First-principles data

DFT-PBEsol run on ZrMnIr2 (Fm-3m) finished: mass per unit volume = 14.08 g/cm^3, D(EF) = 0.20 per eV per atom